Simulation summary

Formula	Space group	Method	Result
Cu3SeS	P63mc	DFT-r2SCAN	Se-site Vzz -5.91 ×10²¹ V/m²; Se-site field-gradient asymmetry parameter 0.00; S-site Vzz 2.17 ×10²¹ V/m²; S-site field-gradient asymmetry parameter 0.00; S quadrupolar coupling constant CQ (absolute value) 3.64 MHz; highest S NQR frequency 1.82 MHz
orthorhombic CdKO4P	Cmcm, No. 63	DFT-r2SCAN	K-site Vzz 2.37 ×10²¹ V/m²; K-site field-gradient asymmetry parameter 0.37; K quadrupolar coupling constant CQ (absolute value) 3.46 MHz; highest K NQR frequency 1.77 MHz; Cd-site Vzz -13.4 ×10²¹ V/m²; Cd-site field-gradient asymmetry parameter 0.41
Sr3MoO6	C2/m	DFT-r2SCAN	Mo-site Vzz -1.19 ×10²¹ V/m²; Mo-site field-gradient asymmetry parameter 0.87; Mo quadrupolar coupling constant CQ (absolute value) 0.631 MHz; highest Mo NQR frequency 0.170 MHz
monoclinic As4Ni4TiZr2	Pm, No. 6	DFT-r2SCAN	Ti-site Vzz -3.57 ×10²¹ V/m²; Ti-site field-gradient asymmetry parameter 0.94; Ti quadrupolar coupling constant CQ (absolute value) 21.3 MHz; highest Ti NQR frequency 4.13 MHz
YMo2Fe10	Immm	DFT-r2SCAN	Y-site Vzz 2.18 ×10²¹ V/m²; Y-site field-gradient asymmetry parameter 0.58; Mo-site Vzz -4.61 ×10²¹ V/m²; Mo-site field-gradient asymmetry parameter 0.85; Mo quadrupolar coupling constant CQ (absolute value) 2.45 MHz; highest Mo NQR frequency 0.664 MHz
Fr2RaZn3F12	R-3m	DFT-r2SCAN	Fr-site Vzz -12.3 ×10²¹ V/m²; Fr-site field-gradient asymmetry parameter 0.00; Ra-site Vzz 9.69 ×10²¹ V/m²; Ra-site field-gradient asymmetry parameter 0.00; Zn-site Vzz 2.19 ×10²¹ V/m²; Zn-site field-gradient asymmetry parameter 0.83
hexagonal AlAu2Mg3Y3	P-62m, No. 189	DFT-r2SCAN	Al-site Vzz 0.93 ×10²¹ V/m²; Al-site field-gradient asymmetry parameter 0.00; Al quadrupolar coupling constant CQ (absolute value) 3.30 MHz; highest Al NQR frequency 0.990 MHz
monoclinic Ag6GaMg3	P2_1/m, No. 11	DFT-r2SCAN	Ga-site Vzz -2.81 ×10²¹ V/m²; Ga-site field-gradient asymmetry parameter 0.39; Ga quadrupolar coupling constant CQ (absolute value) 11.6 MHz; highest Ga NQR frequency 5.95 MHz
monoclinic C2H7CoO8P	P2_1/c, No. 14	r²SCAN+U+rVV10	Co-site Vzz -11.2 ×10²¹ V/m²; Co-site field-gradient asymmetry parameter 0.46; Co quadrupolar coupling constant CQ (absolute value) 114 MHz; highest Co NQR frequency 23.9 MHz; P-site Vzz 2.96 ×10²¹ V/m²; P-site field-gradient asymmetry parameter 0.73
TlPbBiS3	P21/m	r²SCAN+rVV10	Tl-site Vzz -6.86 ×10²¹ V/m²; Tl-site field-gradient asymmetry parameter 0.06; Pb-site Vzz -6.45 ×10²¹ V/m²; Pb-site field-gradient asymmetry parameter 0.77; Bi-site Vzz 2.65 ×10²¹ V/m²; Bi-site field-gradient asymmetry parameter 0.73
cubic AlCu6Sc	Pm-3, No. 200	DFT-r2SCAN	Sc-site Vzz 0.00 ×10²¹ V/m²; Cu-site Vzz -4.88 ×10²¹ V/m²; Cu-site field-gradient asymmetry parameter 0.79; Cu quadrupolar coupling constant CQ (absolute value) 26.0 MHz; highest Cu NQR frequency 14.3 MHz; Al-site Vzz 0.00 ×10²¹ V/m²
VPO4	P63mc	r²SCAN+U	V-site Vzz -0.025 ×10²¹ V/m²; V-site field-gradient asymmetry parameter 0.84; V quadrupolar coupling constant CQ (absolute value) 0.031 MHz; highest V NQR frequency 0.006 MHz; P-site Vzz 0.009 ×10²¹ V/m²; P-site field-gradient asymmetry parameter 0.21
triclinic CoO8RbS2	P-1, No. 2	r²SCAN+U	Rb-site Vzz 4.10 ×10²¹ V/m²; Rb-site field-gradient asymmetry parameter 0.03; Rb quadrupolar coupling constant CQ (absolute value) 13.2 MHz; highest Rb NQR frequency 6.62 MHz; Co-site Vzz 17.9 ×10²¹ V/m²; Co-site field-gradient asymmetry parameter 0.23
trigonal CaSr2Te3	P-3m1, No. 164	r²SCAN+rVV10	Sr-site Vzz -0.30 ×10²¹ V/m²; Sr-site field-gradient asymmetry parameter 0.00; Sr quadrupolar coupling constant CQ (absolute value) 2.21 MHz; highest Sr NQR frequency 0.368 MHz; Ca-site Vzz 0.23 ×10²¹ V/m²; Ca-site field-gradient asymmetry parameter 0.00
hexagonal Al3Ca3Ge2Ir	P-62m, No. 189	DFT-r2SCAN	Ca-site Vzz -0.45 ×10²¹ V/m²; Ca quadrupolar coupling constant CQ (absolute value) 0.444 MHz; highest Ca NQR frequency 0.095 MHz; Al-site Vzz -2.12 ×10²¹ V/m²; Al-site field-gradient asymmetry parameter 0.55
orthorhombic Co5CuPt6	Cmmm, No. 65	DFT-r2SCAN	Cu-site Vzz -1.46 ×10²¹ V/m²; Cu quadrupolar coupling constant CQ (absolute value) 7.77 MHz; highest Cu NQR frequency 3.89 MHz
CoNi3Cu2	P-3m1	DFT-r2SCAN	Co-site Vzz 0.26 ×10²¹ V/m²; Co-site field-gradient asymmetry parameter 0.00; Co quadrupolar coupling constant CQ (absolute value) 2.66 MHz; highest Co NQR frequency 0.571 MHz; Ni-site Vzz -1.72 ×10²¹ V/m²; Ni-site field-gradient asymmetry parameter 0.56
monoclinic C2H8CuMoN2O4	P2_1/c, No. 14	r²SCAN+rVV10	Cu-site Vzz -11.1 ×10²¹ V/m²; Cu-site field-gradient asymmetry parameter 0.12; Cu quadrupolar coupling constant CQ (absolute value) 59.1 MHz; highest Cu NQR frequency 29.6 MHz; Mo-site Vzz 3.38 ×10²¹ V/m²; Mo-site field-gradient asymmetry parameter 0.81
monoclinic ordered InI0.25Br0.25Cl0.5	P2/m, No. 10	r²SCAN+rVV10	I-site Vzz 11.2 ×10²¹ V/m²; I-site field-gradient asymmetry parameter 0.89; I quadrupolar coupling constant CQ (absolute value) 186 MHz; highest I NQR frequency 50.1 MHz; Br-site Vzz -8.07 ×10²¹ V/m²; Br-site field-gradient asymmetry parameter 0.71
tetragonal BaCu6Si2	P4/mmm, No. 123	DFT-r2SCAN	Ba-site Vzz -5.98 ×10²¹ V/m²; Ba-site field-gradient asymmetry parameter 0.00; Ba quadrupolar coupling constant CQ (absolute value) 34.1 MHz; highest Ba NQR frequency 17.1 MHz; Si-site Vzz 1.06 ×10²¹ V/m²; Si-site field-gradient asymmetry parameter 0.00
Cs2UB2O7	C2/c	DFT-r2SCAN	Cs-site Vzz 7.70 ×10²¹ V/m²; Cs-site field-gradient asymmetry parameter 0.65; Cs quadrupolar coupling constant CQ (absolute value) 0.638 MHz; highest Cs NQR frequency 0.131 MHz; U-site Vzz 82.2 ×10²¹ V/m²; U-site field-gradient asymmetry parameter 0.15
orthorhombic F3Rb2	Cmc2_1, No. 36	DFT-r2SCAN	Rb-site Vzz 3.49 ×10²¹ V/m²; Rb-site field-gradient asymmetry parameter 0.38; Rb quadrupolar coupling constant CQ (absolute value) 11.3 MHz; highest Rb NQR frequency 5.77 MHz
monoclinic AuBaLaTe3	P2_1/m, No. 11	r²SCAN+rVV10	Ba-site Vzz 3.31 ×10²¹ V/m²; Ba-site field-gradient asymmetry parameter 0.97; Ba quadrupolar coupling constant CQ (absolute value) 18.9 MHz; highest Ba NQR frequency 10.8 MHz; La-site Vzz -2.44 ×10²¹ V/m²; La-site field-gradient asymmetry parameter 0.55
orthorhombic NiPt2W	Pmmm, No. 47	DFT-r2SCAN	W-site Vzz 8.54 ×10²¹ V/m²; Ni-site Vzz 4.65 ×10²¹ V/m²; Ni-site field-gradient asymmetry parameter 0.44; Ni quadrupolar coupling constant CQ (absolute value) 18.2 MHz; highest Ni NQR frequency 9.39 MHz
hexagonal Ge2Hf3Ru3Si	P-62m, No. 189	DFT-r2SCAN	Si-site Vzz -1.88 ×10²¹ V/m²; Si-site field-gradient asymmetry parameter 0.00
CaRh2Al8	Pbam	DFT-r2SCAN	Ca-site Vzz -1.58 ×10²¹ V/m²; Ca-site field-gradient asymmetry parameter 0.68; Ca quadrupolar coupling constant CQ (absolute value) 1.56 MHz; highest Ca NQR frequency 0.317 MHz
monoclinic CsF11Sb2	P2_1/c, No. 14	DFT-r2SCAN	Cs-site Vzz 4.45 ×10²¹ V/m²; Cs-site field-gradient asymmetry parameter 0.48; Cs quadrupolar coupling constant CQ (absolute value) 0.369 MHz; highest Cs NQR frequency 0.077 MHz
orthorhombic Cl3NPu2	Iba2, No. 45	r²SCAN+U	N-site Vzz 1.27 ×10²¹ V/m²; N-site field-gradient asymmetry parameter 0.36; N quadrupolar coupling constant CQ (absolute value) 0.629 MHz; highest N NQR frequency 0.529 MHz
rhombohedral F6GeK2Zn	R-3, No. 148	DFT-r2SCAN	K-site Vzz 0.56 ×10²¹ V/m²; K-site field-gradient asymmetry parameter 0.00; K quadrupolar coupling constant CQ (absolute value) 0.812 MHz; highest K NQR frequency 0.406 MHz; Zn-site Vzz 0.26 ×10²¹ V/m²; Zn-site field-gradient asymmetry parameter 0.00
tetragonal CuMg3Y4	P4/mmm, No. 123	DFT-r2SCAN	Cu-site Vzz -0.81 ×10²¹ V/m²; Cu-site field-gradient asymmetry parameter 0.00; Cu quadrupolar coupling constant CQ (absolute value) 4.32 MHz; highest Cu NQR frequency 2.16 MHz
monoclinic AgBaMg3	P2_1/m, No. 11	DFT-r2SCAN	Ba-site Vzz -4.12 ×10²¹ V/m²; Ba-site field-gradient asymmetry parameter 0.63; Ba quadrupolar coupling constant CQ (absolute value) 23.5 MHz; highest Ba NQR frequency 12.5 MHz; Ag-site Vzz 8.57 ×10²¹ V/m²; Ag-site field-gradient asymmetry parameter 0.67
tetragonal BaPtSr3	I4mm, No. 107	r²SCAN+rVV10	Ba-site Vzz -2.67 ×10²¹ V/m²; Ba-site field-gradient asymmetry parameter 0.00; Ba quadrupolar coupling constant CQ (absolute value) 15.2 MHz; highest Ba NQR frequency 7.62 MHz